| compound | space group | functional | result |
|---|---|---|---|
| In3AlGaP2As3 | Pm, no. 6 | DFT-HSE06 | unit cell volume 502.7 Å³; number of formula units Z 2; volume per atom 25.13 Å³ |
| In2S | Pn-3m | DFT-PBEsol | unit cell volume 249.0 Å³; number of atoms in the cell 6 |
| SrZrP2O8 | C2/m, no. 12 | DFT-HSE06 | unit cell volume 339.6 Å³; number of atoms in the cell 24 |
| CoPtNi | P3m1, no. 156 | DFT-PBEsol | unit cell volume 36.89 Å³; number of formula units Z 1 |